Simulation summary

r2SCAN meta-GGA predicts that Hf2MoNi (P4/mmm) has an E_f of -0.2 eV per atom.
r2SCAN+U gives Ca2LaMoO6 (P-1) an E_f of -3.0 eV per atom.
HSE06 hybrid DFT predicts that GdGaO3 (Pnma) has a computed band gap of 5.7 eV.
DFT (PBEsol) gives the (001) surface of tetragonal YC2 (I4/mmm) (12.3 Å film) an electronic DOS in a window of about ±0.2 eV centered on the Fermi energy of 0.283 states/eV per atom.